First-principles data

Compound, Space group, Theory, Remark, Result
Sb2SiO5, No. 36, r²SCAN, -, unit-cell volume 436.8 Å³; number of formula units Z 4; volume per atom 13.65 Å³
La4Co4AlGa, C2, PBEsol, -, volume of the unit cell 387.6 Å³; number of formula units Z 2
SnWO5, No. 8, r²SCAN, -, unit cell volume (42 atoms) 536.6 Å³; volume per atom 12.78 Å³
lithium thioantimonite, No. 148, r²SCAN, -, unit cell volume (hexagonal axes) 878.6 Å³; number of atoms in the cell 42
CsLiTeO4, No. 82, SevenNet-0+D3(BJ) (machine-learned potential), -, unit-cell volume (Z = 2) 287.6 Å³; volume per atom 20.55 Å³
La3YO6, No. 8, r²SCAN, -, cell volume 314.4 Å³; number of atoms in the cell 20
Ba3V4O13, C2/c, HSEsol, -, cell volume V 1316 Å³; number of atoms in the cell 80
LiSi2P3, No. 44, HSE06, -, cell volume V 226.4 Å³; number of atoms in the cell 12
RbAg3ZrSe4, No. 215, r2SCAN+rVV10, -, volume of the unit cell 277.3 Å³; number of atoms in the cell 9; volume per atom 30.81 Å³
Sr2Pt4ZnSi3, P-4m2, r²SCAN, -, unit cell volume 185.8 Å³; number of atoms in the cell 10; volume per atom 18.58 Å³
Ba3Gd2P4S16, No. 60, PBEsol, -, unit cell volume (100 atoms) 2428 Å³
germanium nitride, No. 220, PBE, -, unit cell volume (28 atoms) 328.2 Å³
Hf5O4N, R-3m, r²SCAN, -, "cell volume V (hexagonal axes, Z = 3) 352.1 Å³"
Cs2NpV3F12, C2/m, r2SCAN+U, -, volume of the conventional unit cell (36 atoms) 604.4 Å³; volume per atom 16.79 Å³
NaBiSe2, No. 123, PBE, -, cell volume 105.8 Å³; number of atoms in the cell 4; volume per atom 26.45 Å³
Be9Sb2SiTe8, Pmm2, r2SCAN+rVV10, -, cell volume (20 atoms) 457.4 Å³; volume per atom 22.87 Å³
Sr3Lu4O9, No. 146, MACE-MPA-0 (machine-learned potential), -, "cell volume V (hexagonal axes, 48 atoms) 743.1 Å³"
InGaSb2, P-4m2, LDA, -, unit-cell volume 245.8 Å³; number of formula units Z 2
Cu2CdGeTe4, No. 82, PBEsol, -, volume of the unit cell (16 atoms) 449.2 Å³
ZnGeO2, P4mm, LDA, -, unit cell volume 55.62 Å³; number of atoms in the cell 4; volume per atom 13.91 Å³
CsK2Na2H5, C2/m, LDA, doubtful: it relaxed to a cell whose proportions differ from the given one's by over 8%, volume of the unit cell 369.6 Å³; number of formula units Z 2
fluorite cadmium fluoride, No. 225, PBE, -, unit-cell volume 164.8 Å³; number of atoms in the cell 12
pyrite iridium diselenide, -, LDA, -, cell volume V (12 atoms) 212.6 Å³; volume per atom 17.71 Å³
HfTe2I2, P-1, r2SCAN+D3(BJ), -, cell volume V (10 atoms) 352.3 Å³; volume per atom 35.23 Å³